{"formula": "trinickel boride", "sg": "#62", "xc": "r²SCAN", "RMS Fermi velocity vF,rms [10⁵ m/s]": 2.62, "plasma frequency ωp along a [eV]": 2.83, "ωp (E ∥ b) [eV]": 3.88, "ħω_p,c [eV]": 3.86}